Crystal  Method  Remark  Result
F-43m GaP(100) on P-4m2 Ga2AsP(001) [zincblende (100)], fit 4  r2SCAN+rVV10 with HSE06 band edges  not checked against measurements  ΔEv (GaP relative to Ga2AsP) -0.33 eV; ΔEc (GaP relative to Ga2AsP) 0.12 eV
SnO(001)/BiInO3(110)  r2SCAN+rVV10 with HSE06 band edges  -  ΔEv (SnO relative to BiInO3) 1.38 eV
Cs2PtCl6(110)/InAs(110)  r2SCAN+rVV10 with HSE06 band edges  -  ΔEv (Cs2PtCl6 relative to InAs) -2.10 eV; ΔEc (Cs2PtCl6 relative to InAs) 0.76 eV
Ba3P2O8(0001)/BaO(100)  r2SCAN+rVV10 with HSE06 band edges  -  ΔEv (Ba3P2O8 relative to BaO) -1.62 eV; ΔEc (Ba3P2O8 relative to BaO) 2.21 eV
CaS(100)/AlP(110)  r2SCAN+rVV10 with HSE06 band edges  -  ΔEv (CaS relative to AlP) -0.414 eV; ΔEc (CaS relative to AlP) 0.716 eV
tetragonal ZrO2(100)/Cu2ZnSnS4(100)  r2SCAN+rVV10 with HSE06 band edges  -  ΔEv (ZrO2 relative to Cu2ZnSnS4) -3.00 eV; ΔEc (ZrO2 relative to Cu2ZnSnS4) 1.36 eV
Pnma ScAlO3(001) on Pm-3m K3AuO(110)  r2SCAN+rVV10 with HSE06 band edges  -  ΔEv (ScAlO3 relative to K3AuO) -0.83 eV; ΔEc (ScAlO3 relative to K3AuO) 4.30 eV
cubic C(111)/InS(010)  r2SCAN+rVV10 with HSE06 band edges  -  ΔEv (C relative to InS) -0.477 eV; ΔEc (C relative to InS) 2.94 eV
AgInSe2(110)/CdSnAs2(110)  r2SCAN+rVV10  not checked against measurements  ΔEv (AgInSe2 relative to CdSnAs2) -0.30 eV; ΔEc (AgInSe2 relative to CdSnAs2) 0.04 eV
RbGeI3(110)/RbO(001)  r2SCAN+rVV10 with HSE06 band edges  -  ΔEv (RbGeI3 relative to RbO) 0.319 eV; ΔEc (RbGeI3 relative to RbO) -2.82 eV
4H SiC(11-20) on Pnma YScO3(110)  r2SCAN+rVV10 with HSE06 band edges  -  ΔEv (SiC relative to YScO3) 2.81 eV; ΔEc (SiC relative to YScO3) -0.35 eV
Fm-3m SrS(100) on I-42m Ag2BaGeS4(001)  r2SCAN+rVV10 with HSE06 band edges  -  ΔEv (SrS relative to Ag2BaGeS4) -0.597 eV; ΔEc (SrS relative to Ag2BaGeS4) 1.19 eV
La4Ti3O12(0001)/rhombohedral MoS2(0001)  r2SCAN+rVV10 with HSE06 band edges  -  ΔEv (La4Ti3O12 relative to MoS2) -0.687 eV; ΔEc (La4Ti3O12 relative to MoS2) 2.40 eV
P-3m1 Nd2O2S(01-11) on I41/amd TiO2(112)  r2SCAN+rVV10 with HSE06 band edges  4f levels left out  ΔEv (Nd2O2S relative to TiO2) 1.49 eV; ΔEc (Nd2O2S relative to TiO2) 1.79 eV
cubic GaN(100)/NaF(100)  r2SCAN+rVV10 with HSE06 band edges  -  ΔEv (GaN relative to NaF) 5.37 eV; ΔEc (GaN relative to NaF) -0.465 eV
InP(110)/ZnTe(110)  r2SCAN+rVV10 with dielectric-dependent hybrid r2SCAN band edges  -  ΔEv (InP relative to ZnTe) -0.30 eV